First-principles data

crystal	symmetry	theory	result
SnSi6C7	R3m, rhombohedral	PET-OMat-S (machine-learned potential)	unit cell volume (hexagonal axes, Z = 3) 473.5 Å³
LaScS3	Pnma, orthorhombic	r2SCANh	conventional cell volume (20 atoms) 456.8 Å³; volume per atom 22.84 Å³
α-dicobalt silicide	-	r²SCAN	volume of the unit cell (12 atoms) 125.3 Å³; volume per atom 10.44 Å³
L12 Pt3Pb	Pm-3m, cubic	HSE	unit-cell volume (Z = 1) 67.79 Å³
CuAu-I-type PtMn	-	HSE	volume of the conventional unit cell (2 atoms) 30.50 Å³; volume per atom 15.25 Å³
pyrite-type cobalt phosphosulfide	-	r²SCAN	unit-cell volume (Z = 4) 157.9 Å³; volume per atom 13.16 Å³
Ba3SSe2	P-3m1, trigonal	r²SCAN	unit-cell volume (Z = 1) 212.9 Å³
ordered Ga0.2Al0.8As	R3m, rhombohedral	GFN1-xTB (tight binding)	unit-cell volume (hexagonal axes, 30 atoms) 664.2 Å³
TiNbCN	I41md, tetragonal	PET-OMat-S (machine-learned potential)	conventional cell volume 170.1 Å³; number of atoms in the cell 16; volume per atom 10.63 Å³
strontium titanate (SrTiO3)	P4mm, tetragonal	GGA-PBEsol	cell volume (Z = 1) 58.87 Å³
LaPd2Sb2	P4/nmm, tetragonal	r²SCAN	volume of the unit cell 229.7 Å³; number of formula units Z 2
C14H10Cl2Cu2N4	P21/c, monoclinic	r2SCAN+rVV10	unit-cell volume 683.5 Å³; number of formula units Z 2
LaBiAl2O6	I-42m, tetragonal	r²SCAN	unit cell volume (Z = 2) 216.0 Å³
NbW3Mo2C3	P3m1	GGA-PBEsol	cell volume V (9 atoms) 112.8 Å³
V5Si	Cmmm, orthorhombic	r²SCAN	unit cell volume 156.2 Å³; number of formula units Z 2
LiCaP	P-62m	GGA-PBEsol	unit-cell volume (9 atoms) 169.8 Å³